Calculations on rhombohedral InCu8Mg3 (R3m) with r²SCAN yield a Cu 3d PDOS at E_F (states/eV/Cu atom) of 0.11, an In 5s PDOS at E_F (states/eV/In atom) of 0.079 and an In 5p PDOS at E_F (states/eV/In atom) of 0.88. With r²SCAN, we obtain for Cu4NiS4 (I-42m) a Cu 3d PDOS at E_F (states/eV/Cu atom) of 0.37, a Ni 3d PDOS at E_F (states/eV/Ni atom) of 1.37 and a S 3p PDOS at E_F (states/eV/S atom) of 0.57.